With r2SCAN+rVV10, we obtain for In4Ge4O13F (F-43m) a least plasma energy over polarisations of 2.46 eV, a ratio of the second-greatest to the greatest of the three principal plasma energies of 1, a share of sunlight that a flat surface absorbs of 80 %, a transmittance of daylight through a film 10 nm thick of 97 %, a plasmonic quality −ε1/ε2 at 633 nm of 0.00 and a reflectance at 633 nm of 5 %.

With DFT-r2SCAN, we obtain for Mo4O7F (P1, No. 1) (wavelength: 555, thickness: 200) a least plasma energy over polarisations of 1.16 eV, a ratio of the second-greatest to the greatest of the three principal plasma energies of 0.62, a reflectance at 555 nm of 31 %, a plasmonic quality −ε1/ε2 at 555 nm of 0.00, a lightness L* of 62 and a redness a* of 10.

Calculations on Ga2NiCu5S8 (P-42m, No. 111) with DFT-r2SCAN yield a least plasma energy over polarisations of 0.98 eV, a ratio of the second-greatest to the greatest of the three principal plasma energies of 1, a share of sunlight that a flat surface absorbs of 62 %, a transmittance of daylight through a film 200 nm thick of 7 %, a plasmonic quality −ε1/ε2 at 555 nm of 0.00 and a reflectance at 555 nm of 11 %.

With DFT-r2SCAN, we obtain for Hg2TeF5 (C2, No. 5) (wavelength: 326, thickness: 10) a least plasma energy over polarisations of 0.02 eV, a ratio of the second-greatest to the greatest of the three principal plasma energies of 0.99, a width of the clear window above the lowest plasmon of 1.53 eV, a reflectance at 326 nm of 17 %, a plasmonic quality −ε1/ε2 at 326 nm of 0.00 and a lightness L* of 40.

With DFT-PBEsol, we obtain for Hf7C5Cl4 (P-3m1, No. 164) (wavelength: 555, thickness: 200) a least plasma energy over polarisations of 0.22 eV, a ratio of the second-greatest to the greatest of the three principal plasma energies of 1, a width of the clear window above the lowest plasmon of 0.00 eV, a reflectance at 555 nm of 27 %, a plasmonic quality −ε1/ε2 at 555 nm of 0.00 and a lightness L* of 60.

With r2SCAN+rVV10, we obtain for In4Se2S3 (C2/m, No. 12) a least plasma energy over polarisations of 3.08 eV, a ratio of the second-greatest to the greatest of the three principal plasma energies of 0.77, a share of sunlight that a flat surface absorbs of 58 %, a transmittance of daylight through a film 200 nm thick of 8 %, a plasmonic quality −ε1/ε2 at 555 nm of 0.00 and a reflectance at 555 nm of 19 %.

Calculations on Sc4ON3 (Pm-3m, No. 221) with DFT-r2SCAN yield a least plasma energy over polarisations of 4.54 eV, a ratio of the second-greatest to the greatest of the three principal plasma energies of 1, a share of sunlight that a flat surface absorbs of 51 %, a transmittance of daylight through a film 200 nm thick of 43 %, a plasmonic quality −ε1/ε2 at 555 nm of 0.00 and a reflectance at 555 nm of 7 %.

Calculations on BaAg3Se3 (Cmcm) with DFT-r2SCAN yield a least plasma energy over polarisations of 1.36 eV, a ratio of the second-greatest to the greatest of the three principal plasma energies of 0.96, a share of sunlight that a flat surface absorbs of 68 %, a plasmonic quality −ε1/ε2 at 1064 nm of 2.86, a reflectance at 1064 nm of 57 % and a contrast of the reflectance between polarisations at 1064 nm of 83 points.